[vdW-DF3-opt2] Heusler Pd2TiIn: spin moment of Ti = 0.00 μB
[OFR2] Ti5Ge3 (space group P63/mcm): spin moment of Ti = 0.00 μB